Computed values

Ca₆TeSe₅ (C2/m, No. 12) | r²SCAN+rVV10 | mean Bader charge (Ca) 1.49 e | mean Bader charge (Te) -1.44 e | mean Bader charge (Se) -1.51 e
Ca₂Ni₄SnGe₃ (P-4m2, No. 115) | DFT-r2SCAN | field gradient Vzz (Ca) 0.88 ×10²¹ V/m² | field gradient's asymmetry (Ca) 0.28 | quadrupole coupling size (Ca) 0.870 MHz | highest NQR line (Ca) 0.185 MHz | field gradient Vzz (Sn) -16.6 ×10²¹ V/m² | field gradient's asymmetry (Sn) 0.00
BaMg4Pd (Pmma), neutral Ba vacancy, 24-atom cell | r²SCAN+SOC | density of states within about 0.4 eV of the Fermi level 0.547 states/eV per atom
Sr₉Cu₂Zn₄O₁₄ (C2/m, No. 12), substitutional aluminum on the zinc site, Wyckoff position 4i (0.39, 0, 0.8), at the chemical potential limit that most favours the defect | r²SCAN with HSE06 band edges | formation energy with Fermi level in mid gap 0.23 eV
Y₃Zn₈In (R3m, No. 160) | DFT-r2SCAN | reflectance (450 nm) 62 % | reflectance (550 nm) 70 % | reflectance (633 nm) 71 % | reflectance (650 nm) 71 %
Mg₄Nb₂Pd₃Au₃ (I4/mmm, No. 139) | r²SCAN-L | volume 17 Å³/atom
gallium nitride/In₀.₁₈₇₅Al₀.₆₂₅Ga₀.₁₈₇₅N heterojunction grown on GaN(0001) | HSE06 + SOC | theoretical first layer's gap 3.223 eV | theoretical second layer's gap 3.664 eV
TaIrZn₂ (100) surface (I-4m2, No. 119), 10.4 Å thin film | DFT-PBEsol | surface energy 2.2 J/m2
Na₆ZnS₄ (P6₃mc, No. 186) | DFT-r2SCAN (remark: signs depend on the cell's orientation) | electrons' part of the Pockels coefficient (r33) -1.52 pm/V | electrons' part of the Pockels coefficient (r13) 0.34 pm/V | electrons' part of the Pockels coefficient (r51) 0.33 pm/V
Pb-ended lead titanate (100) with a rhodium(001) overlayer | r²SCAN+rVV10 | spacing 2.23 Å
RhBr₃ (C2/m, No. 12) | r²SCAN+rVV10 and r²SCAN | electron Frohlich coupling 0.375 | electron polaron binding 8.0 meV | electron polaron mass 1.2 m_e | hole Frohlich coupling 0.463 | hole polaron binding 9.6 meV | hole polaron mass 1.8 m_e
GeSiC2 (P-6m2) | r²SCAN+D3(BJ) | lowest optical phonon at the zone centre (negative if imaginary) 38.91 cm⁻¹ | mean lattice thermal conductivity at 300 K 58.52 W/(m K) | lattice thermal conductivity across the c axis at 300 K 86.53 W/(m K) | lattice thermal conductivity along the c axis at 300 K 2.521 W/(m K) | mean lattice thermal conductivity at 300 K with a single isotope of each element 61.64 W/(m K)
SnGeS₄ (P-42c, No. 112) | MACE-MPA-0 (machine-learned potential) | elastic constant C44 17.73 GPa | Poisson's ratio (Hill average) 0.287 | longitudinal speed of sound in a polycrystal 3.369 km/s | transverse speed of sound in a polycrystal 1.841 km/s | elastic Debye temperature 204.8 K
Na₂Li₂NiTeO₆ (C2, No. 5) | r²SCAN+U | formation energy -1.8 eV/atom
Mn₃TeS₈ (R-3m, No. 166) | DFT-HSE06 | theoretical layer band gap 0.22 eV
Ba₂Y₃Si₂O₈F₅ (Pba2, No. 32), electrons in the conduction band | HSE06 + SOC | Seebeck coefficient at 600 K (doping 1e+18 per cm³) -505 μV/K | Seebeck coefficient at 600 K (doping 1e+19 per cm³) -309 μV/K | Seebeck coefficient at 600 K (doping 1e+20 per cm³) -132 μV/K